First-principles data

Task: estimate the HISS result for Hf₂TiSi₂ (P4/mbm, No. 127).
Answer: volume of the conventional unit cell (10 atoms) 169.6 Å³

Task: estimate the r2SCAN meta-GGA result for NaLi₂Sc₅Co₄ (P4/mmm, No. 123).
Answer: volume of the conventional unit cell 226.3 Å³ and number of formula units Z 1

Task: estimate the vdW-DF2 result for Tl₂Te (C2/c, No. 15) (remark: it relaxed far from the starting structure).
Answer: volume of the conventional unit cell 5391 Å³ and number of atoms in the cell 132

Q: What does r2SCAN meta-GGA give for CsBe₄Sb₃ (P4/mmm, No. 123)?
A: The volume of the conventional unit cell is 188.5 Å³ and the number of formula units Z is 1.

Task: estimate the r2SCANh result for ordered Ga₀.₈Al₀.₂N (I4̄, No. 82).
Answer: volume of the conventional unit cell (20 atoms) 222.0 Å³ and volume per atom 11.10 Å³

Task: estimate the r2SCAN meta-GGA result for Ba₂Ag₄Sn₃P (P4̄m2, No. 115).
Answer: volume of the conventional unit cell 257.6 Å³ and number of formula units Z 1

Task: estimate the CHGNet 0.3.0 (machine-learned potential) result for CaAg₂ (Imma, No. 74).
Answer: volume of the conventional unit cell (12 atoms) 284.4 Å³

Q: What does GGA-PBE give for GaAlNAs (P3m1, No. 156)?
A: The volume of the conventional unit cell (Z = 3) is 203.1 Å³ and the volume per atom is 16.92 Å³.